r²SCAN+rVV10 run on SiO2(101) (I-42d) on top of CaF2(111) finished: shortest nearest-neighbour distance across the interface = 1.60 Å
r²SCAN+rVV10 run on CaAgAs(10-10) on top of hexagonal MoTe2(0001), lattice match 2 finished: shortest nearest-neighbour distance across the interface = 2.76 Å
r²SCAN+rVV10 run on P-6m2 LiPd(10-10) on Fm-3m Au(100) finished: shortest nearest-neighbour distance across the interface = 2.61 Å
r²SCAN+rVV10 run on Au(111) on top of SrZnF4(101) finished: shortest nearest-neighbour distance across the interface = 2.43 Å, potential step due to the interface dipole = -0.623 eV
r²SCAN+rVV10 run on ZrSi2(010) on top of SrCuAs(10-10) finished: shortest nearest-neighbour distance across the interface = 2.29 Å, potential step due to the interface dipole = 1.34 eV
r²SCAN+rVV10 run on C2/c Cu6Sn5(001) on P43212 SiO2(101) finished: shortest nearest-neighbour distance across the interface = 2.00 Å
r²SCAN+rVV10 run on YGe(111) on top of Ba3As2O8(01-15) finished: shortest nearest-neighbour distance across the interface = 2.27 Å, potential step due to the interface dipole = 1.16 eV
r²SCAN+rVV10 run on Ra(111) on top of Bi2Te2Se(0001) finished: shortest nearest-neighbour distance across the interface = 3.42 Å
r²SCAN+rVV10 run on SrTl(111) on top of Sb2TeSe2(0001) finished: shortest nearest-neighbour distance across the interface = 3.15 Å
r²SCAN+rVV10 run on Zr3Te(110) on top of CdP2(100) finished: shortest nearest-neighbour distance across the interface = 2.50 Å, potential step due to the interface dipole = -0.65 eV
r²SCAN+rVV10 run on WN(0001) on top of polar orthorhombic ZrO2(210) finished: shortest nearest-neighbour distance across the interface = 1.97 Å, potential step due to the interface dipole = 1.46 eV
r²SCAN+rVV10 run on Ag3Sn(001) on top of CuBSe2(110) finished: shortest nearest-neighbour distance across the interface = 2.38 Å, potential step due to the interface dipole = -0.19 eV
r²SCAN+rVV10 run on LaSn3(110) on top of ZnSe(110) finished: shortest nearest-neighbour distance across the interface = 2.65 Å, potential step due to the interface dipole = -1.20 eV
r²SCAN+rVV10 run on cubic C(111) on top of K2Se(111) finished: shortest nearest-neighbour distance across the interface = 2.02 Å
r²SCAN+rVV10 run on PrH2(110) on top of AgAlO2(10-10) finished: shortest nearest-neighbour distance across the interface = 1.94 Å, potential step due to the interface dipole = -2.23 eV
r²SCAN+rVV10 run on Im-3m Li(110) on P63mc AlN(10-10) finished: shortest nearest-neighbour distance across the interface = 1.91 Å, potential step due to the interface dipole = -0.585 eV
r²SCAN+rVV10 run on LaBi(100) on top of InGaP2(112) [zincblende (110)] finished: shortest nearest-neighbour distance across the interface = 2.64 Å, potential step due to the interface dipole = -0.77 eV
r²SCAN+rVV10 run on NdCd(100) on top of hexagonal GaN(11-20) finished: shortest nearest-neighbour distance across the interface = 2.27 Å, potential step due to the interface dipole = -1.91 eV
r²SCAN+rVV10 run on FePt(001) on top of PbSe(100) finished: shortest nearest-neighbour distance across the interface = 2.41 Å
r²SCAN+rVV10 run on SiC2N4(100) on top of Ca2Ge(100) finished: shortest nearest-neighbour distance across the interface = 2.34 Å
r²SCAN+rVV10 run on SrRuO3(010) on top of Ga2AsP(001) [zincblende (100)] finished: shortest nearest-neighbour distance across the interface = 1.83 Å, potential step due to the interface dipole = 0.60 eV
r²SCAN+rVV10 run on NbGa3(101) on top of CuAlS2(101) finished: shortest nearest-neighbour distance across the interface = 2.36 Å, potential step due to the interface dipole = -0.388 eV
r²SCAN+rVV10 run on Cr2AlC(0001) on top of PbBi2S4(100) finished: shortest nearest-neighbour distance across the interface = 2.21 Å
r²SCAN+rVV10 run on Mo(110) on top of MgCl2(0001) finished: shortest nearest-neighbour distance across the interface = 3.29 Å, potential step due to the interface dipole = 1.01 eV